{"formula": "Y3Au5", "sg": "P-62m", "xc": "r2SCAN", "volume of the conventional unit cell (8 atoms) [Å³]": 176.7}
{"formula": "Ca3SiO", "sg": "Imma", "xc": "HSE06", "cell volume [Å³]": 416.5, "number of formula units Z": 4}
{"formula": "Mn2PdSSe2", "sg": "P3m1", "xc": "PBEsol", "volume of the unit cell [Å³]": 102.5, "number of formula units Z": 1, "volume per atom [Å³]": 17.08}
{"formula": "Fr2ThBr6", "sg": "Fm-3m", "xc": "r2SCAN+rVV10", "volume of the unit cell [Å³]": 1402, "number of atoms in the cell": 36, "volume per atom [Å³]": 38.94}
{"formula": "alpha-Sn", "sg": "Fd-3m", "xc": "GFN1-xTB (tight binding)", "unit cell volume (8 atoms) [Å³]": 275.5}
{"formula": "Al4P2AsSb", "sg": "Pm", "xc": "r2SCAN", "conventional cell volume (8 atoms) [Å³]": 185.5}
{"formula": "SrSnC", "sg": "P4/nmm", "xc": "optB88-vdW", "volume of the conventional unit cell [Å³]": 144.8, "number of formula units Z": 2}
{"formula": "Cm2B4O9", "sg": "P-1", "xc": "r2SCAN", "unit cell volume [Å³]": 294.3, "number of atoms in the cell": 30, "volume per atom [Å³]": 9.810}
{"formula": "SrLa2SnO6", "sg": "R-3", "xc": "PBEsol", "unit cell volume (hexagonal axes) [Å³]": 465.3, "number of formula units Z": 3}
{"formula": "SrSi9", "sg": "R-3m", "xc": "r2SCAN", "volume of the unit cell (hexagonal axes) [Å³]": 1271, "number of atoms in the cell": 60}
{"formula": "Rb2AgNiF6", "sg": "I4/mmm", "xc": "r2SCAN+U", "cell volume V [Å³]": 302.2, "number of atoms in the cell": 20, "volume per atom [Å³]": 15.11}
{"formula": "kesterite Cu2ZnSiTe4", "xc": "r2SCAN", "cell volume V [Å³]": 425.3, "number of formula units Z": 2}
{"formula": "Cl2O", "sg": "I41/amd", "xc": "r2SCAN+rVV10", "volume of the conventional unit cell [Å³]": 503.3, "number of atoms in the cell": 24, "volume per atom [Å³]": 20.97}
{"formula": "Lu2CH2", "sg": "P-3m1", "xc": "r2SCAN", "cell volume V [Å³]": 62.35, "number of formula units Z": 1, "volume per atom [Å³]": 12.47}
{"formula": "Y4BS3", "sg": "Cmmm", "xc": "PBEsol", "volume of the unit cell [Å³]": 321.8, "number of formula units Z": 2}
{"formula": "ordered Ga0.4Sc0.6N", "sg": "I4/mmm", "xc": "r2SCAN", "cell volume [Å³]": 215.5, "number of atoms in the cell": 20}